crystal & symmetry & theory & calculated band gap [eV] \\
\hline
Rb3Sr2Te6U & C2/m & HSE06 & 1.5 \\